Li2SiS3 (Cmc21) by HSE => calculated VBM–CBM gap 4.13 eV
HfNbNiSi2 (C2/m), Hf_{i}^{0} defect, 30-atom supercell by OFR2 => DOS within ~0.4 eV of EF 0.452 states/eV per atom
ZnPtAs (F-43m) by HSE03+SOC => frequency of the lowest Γ-point optical mode (negative values denote imaginary frequencies) 129.6 cm⁻¹
TaNi5Rh2 (Pbam) by r²SCAN => DOS at the Fermi level (SOC included) 0.70 per eV per atom, cohesive energy with SOC 5.30 eV/atom
Sr2HfPt4Ga3 (P-4m2) by r²SCAN => Ga 4p orbital occupancy per atom 2.4, barycentre of the filled part of the Ga 4p band referenced to the Fermi energy -3.24 eV
SiH4Te (Amm2) by r2SCAN+rVV10 shifted to the HSE06 gap => photon energy at which the direct absorption coefficient reaches 1 μm⁻¹ 3.75 eV, calculated excess of the optical onset over the energy gap 0.49 eV, photon energy at which the direct absorption coefficient reaches 10 μm⁻¹ 4.64 eV, coefficient of direct absorption for 589 nm light 0.00 per μm, ideal PCE at 0.5 μm absorber thickness (direct transitions only) 0.8 %
FrNdCdSe3 (Cmcm) by r2SCAN+rVV10 => distance between the nearest cadmium and selenium atoms 2.61 angstrom, distance between the nearest neodymium and selenium atoms 2.98 angstrom, distance between the nearest francium and selenium atoms 3.67 angstrom
YPdAl (P21/m) by r²SCAN => average volume of yttrium atoms by Bader partitioning 15.9 Å3, average volume of palladium atoms by Bader partitioning 30.5 Å3, average volume of aluminum atoms by Bader partitioning 13.3 Å3